formula; space group; functional; result
Cr3Fe3Ge2C; Amm2; r2SCAN meta-GGA; "largest atomic moment 2.53 μB; magnetisation 0.00 T; size of the spin polarisation at Fermi level 0.00 %; lead of parallel spins over the best other order -56.5 meV per magnetic atom"
Y3C2; R-3c; r2SCAN meta-GGA; mean interband ε2 from 800 to 2500 nm 11